Simulation summary

## α-manganese telluride, -3% biaxial strain in the (0001) plane, other dimensions held
SCAN results
calculated band gap: 0.22 eV
measured: unstrained MnTe (hexagonal, P63/mmc): optical gap = 1.25 eV (300 K, optical absorption and reflection)